First-principles data

DFT-r2SCAN predicts that rutile NiF2 (space group P42/mnm) has a volume of the unit cell (Z = 2) of 66.15 Å³. DFT-r2SCAN gives ScMnFeC2 (space group #119) a volume of the unit cell of 101.9 Å³ and a number of formula units Z of 2. PET-OMat-S (machine-learned potential) predicts that Hg2ZnS2Se (space group P3m1) has a volume of the unit cell (Z = 1) of 154.9 Å³. DFT-PBEsol gives Cs3Cl2I (space group #164) a volume of the unit cell (Z = 1) of 272.7 Å³. r²SCAN+rVV10 gives ThSiTe (space group #139) a volume of the unit cell of 318.7 Å³ and a number of formula units Z of 4. DFT-HSE06 predicts that Zr6RuIn2 (space group P-62m) has a volume of the unit cell of 197.0 Å³ and a number of formula units Z of 1. EAM (force field) predicts that Fe5Co2PdNi2 (space group #123) (remark: doubtful: it relaxed to a cell whose proportions differ from the given one's by over 8%) has a volume of the unit cell (10 atoms) of 117.7 Å³. DFT-r2SCAN predicts that CdZn2S3 (space group Cc) has a volume of the unit cell of 511.9 Å³, a number of atoms in the cell of 24 and a volume per atom of 21.33 Å³. PET-OMat-S (machine-learned potential) gives Hf2ZrVMn2Si4 (space group #8) a volume of the unit cell of 307.3 Å³ and a number of formula units Z of 2. DFT-PBE predicts that YSc2N3 (space group #71) has a volume of the unit cell of 151.6 Å³ and a number of formula units Z of 2. EAM (force field) gives AuNi7 (space group #225) a volume of the unit cell (32 atoms) of 372.3 Å³. r²SCAN+rVV10 gives Sc2RhBr2 (space group P-3m1) a volume of the unit cell of 115.9 Å³, a number of formula units Z of 1 and a volume per atom of 23.17 Å³. PET-OMat-S (machine-learned potential) gives PtGaAl (space group #166) a volume of the unit cell (hexagonal axes) of 319.7 Å³ and a number of formula units Z of 6. DFT-PBEsol predicts that aluminum tantalate (space group #13) has a volume of the unit cell (12 atoms) of 120.5 Å³. DFT-HSE06 gives Zr11VO24 (space group #1) a volume of the unit cell of 418.0 Å³ and a number of formula units Z of 1. MACE-MPA-0 (machine-learned potential) gives YScPt4Zn6 (space group #71) a volume of the unit cell (24 atoms) of 406.8 Å³.